DFT results

1. CaLaZn3In (P3m1, #156): HSE06 conventional cell volume (Z = 1) 147.0 Å³, volume per atom 24.49 Å³
2. Al5P3AsSb (R3m, #160): r2SCAN conventional cell volume (hexagonal axes) 677.8 Å³, number of formula units Z 3
3. Th2Bi (P4/nmm, #129): r2SCAN+rVV10 conventional cell volume (6 atoms) 191.9 Å³
4. Cs3Li2Al3TiF18 (R3m, #160): r2SCAN conventional cell volume (hexagonal axes, 81 atoms) 1337 Å³, volume per atom 16.51 Å³
5. FeSbS (P21/c): LDA conventional cell volume (Z = 4) 186.7 Å³
6. FrWCl7 (P1, #1): r2SCAN conventional cell volume (18 atoms) 611.5 Å³
7. Fe5Ni4Ir2Ga (P1, #1): PET-OMat-S (machine-learned potential) conventional cell volume 146.1 Å³, number of atoms in the cell 12
8. Cs2SnBr4I2 (I4/mmm): PET-OMat-S+D3(BJ) (machine-learned potential) conventional cell volume (Z = 2) 702.6 Å³, volume per atom 39.03 Å³